First-principles data

RhSc<sub>3</sub>Si<sub>3</sub> in C2/m, #12 / r2SCAN / elastic stiffness constant C<sub>44</sub>: 91.1 GPa / elastic stiffness constant C<sub>55</sub>: 66.4 GPa / elastic stiffness constant C<sub>66</sub>: 85.1 GPa / elastic stiffness constant C<sub>15</sub>: 0.1 GPa / elastic stiffness constant C<sub>25</sub>: 0.9 GPa / elastic stiffness constant C<sub>35</sub>: 6.1 GPa
VMn4Co10Ga5 in R-3m / r2SCAN / bulk resistivity times mean free path along the axis where the product is largest: 990 ×10⁻¹⁶ Ω m²
ZrSi2-type TiGe<sub>2</sub>(021) surface, slab: large / r2SCAN / F adsorption energy (r2SCAN): -1.22 eV
NaPuSn2Cl8 in P-1 / r2SCAN+U / nearest-neighbour Sn–Cl distance: 2.56 Å / nearest-neighbour Pu–Cl distance: 2.73 Å / nearest-neighbour Na–Cl distance: 2.83 Å
LiAuNb in Cmme, #67, at 6 GPa / SG4 / atomic volume: 15.0 Å^3/atom
VMnCuO<sub>4</sub>(010) surface in Pnma, #62 / r2SCAN+U+rVV10 / surface energy: 0.66 J/m^2
CuSc5S8 in F-43m / r2SCAN / highest polar longitudinal optical phonon frequency: 406 cm-1
PtK<sub>2</sub>I<sub>6</sub> in P4/mnc, #128 / r2SCAN+rVV10 / electron mass m* in the basal (ab) plane: 0.77 m₀ / electron effective mass m<sub>e</sub>* along the c direction: 0.69 m₀
Sr3Rh2Zn9 in Immm / r2SCAN / number of electrons in occupied 4d states per Rh atom: 8.9 / occupied Rh 4d band center relative to the Fermi level: -2.15 eV / number of electrons in occupied 3d states per Zn atom: 10 / occupied Zn 3d band center relative to the Fermi level: -7.41 eV
Sc<sub>8</sub>GeSe<sub>4</sub>S<sub>3</sub> in R-3m, #166 / r2SCAN / partial DOS of Sc 3d states at E<sub>F</sub> per eV and Sc atom: 0.79 / partial DOS of Ge 4s states at E<sub>F</sub> per eV and Ge atom: 0.005 / partial DOS of Ge 4p states at E<sub>F</sub> per eV and Ge atom: 0.086 / partial DOS of Se 4p states at E<sub>F</sub> per eV and Se atom: 0.069 / partial DOS of S 3p states at E<sub>F</sub> per eV and S atom: 0.037
Bi<sub>4</sub>Ge<sub>3</sub>O<sub>12</sub>(110) deposited on cubic CdS(110) / r2SCAN+rVV10 / shortest nearest-neighbor distance across the interface: 2.20 Å
BaZnBiSb in C2/m, neutral Sb vacancy, 32-atom cell, from the pure elements / r2SCAN+D3(BJ) / defect formation energy: 2.37 eV